Compound  Space group  Method  Remark  Total spin moment [μB per formula unit]
SrNi(CN)2  I41/amd  r²SCAN  -  0.00
WRh6Pt2Zn  P2/m, no. 10  r²SCAN  -  0.00
YAsS  P4/nmm, no. 129  r²SCAN  -  0.00
LiCl·H2O  Pmma, no. 51  r2SCAN+rVV10  -  0.00
Na2Co3S6  P-31m, no. 162  r²SCAN  -  0.00
Sr3Ta5O15  P4/mbm, no. 127  r²SCAN  -  0.00
Rb2FeSe2O6  R-3m, no. 166  r²SCAN  another spin order may be lower  4.00
SrIn2Te2Br2  P3m1, no. 156  r2SCAN+rVV10  -  0.00